## monoclinic ScTi3Co4Ni4 in Cm
r2SCAN meta-GGA results
remark: doubtful; another spin order may be lower
magnetic moment: 3.35 μB per formula unit

## Ca5Cu2Rh2O12 in P1
r2SCAN meta-GGA results
magnetic moment: 0.00 μB per formula unit

## Sr2Rh2Ru in Immm
MVS results
remark: another spin order may be lower
magnetic moment: 1.79 μB per formula unit

## monoclinic SrLaCuSbO6 in Pc
r2SCAN meta-GGA results
magnetic moment: 0.00 μB per formula unit

## tetragonal YZrCu2In in P42/mnm
r2SCAN meta-GGA results
magnetic moment: 0.00 μB per formula unit

## half-Heusler HfRuSb
DFT (PBE) results
magnetic moment: 0.00 μB per formula unit

## FeCoTe2 in Imm2
DFT (PBEsol) results
remark: another spin order may be lower
magnetic moment: 1.53 μB per formula unit

## 1T-vanadium(IV) sulfide in P-3m1
DFT-LDA results
magnetic moment: 0.00 μB per formula unit

## trigonal HfGe2N4 in P-3m1
r²SCAN+rVV10 results
magnetic moment: 0.00 μB per formula unit

## orthorhombic NiGeO3 in Cmcm
vdW-DF-cx results
remark: another spin order may be lower
magnetic moment: 2.0 μB per formula unit

## Sr2Ca2Sb2O in I4/mmm
r2SCAN meta-GGA results
magnetic moment: 0.00 μB per formula unit

## CsAgSiTe3 in P213
r2SCAN meta-GGA results
magnetic moment: 0.00 μB per formula unit